Calculated properties

* BGa₃N₄ [Cm], holes: HSE06 + spin-orbit coupling peak τ-scaled power factor σS²/τ at 300 K under the constraint abs(S) ≥ 100 μV K⁻¹ 5.1 ×10¹⁰ W/(m K² s)
* Al₃Ir₂Rh [P4/mmm]: vdW-DF mean density of states in a window of roughly ±0.4 eV centred on E_F 0.303 states/eV per atom
* CoFe₄Ga [P4/mmm]: r²SCAN elastic shear modulus 57 GPa
* Bi₄CuPd₁₅ [P4/mmm]: r²SCAN optical dielectric constant (real part, 633 nm) -7.2, ε_2 at 633 nm 36
* SrZnAsF [P4/nmm]: r2SCAN with HSE06 band edges p-type pinning energy E_pin(p) − E_VBM -0.79 eV, n-type doping limit below the CBM 0.26 eV
* Hf3NbC2N2 [R3m]: PET-OMat-S (machine-learned potential) heat of formation -1.3 eV per atom
* rosiaite-type NiO₆Sb₂, (0001) surface, on: cation: r2SCAN+U adsorption energy of H₂O at a cation site -1.28 eV, adsorption energy of NH₃ at a cation site -1.59 eV, H₂O adsorption energy minus NH₃ adsorption energy on a metal/metalloid cation 0.31 eV
* Ca₃MgS₄ [P4/mmm]: r²SCAN elastic constant C11 120 GPa, elastic constant C12 42.5 GPa, elastic constant C13 28.1 GPa, elastic constant C33 140 GPa, elastic constant C44 38.8 GPa, elastic constant C66 55.6 GPa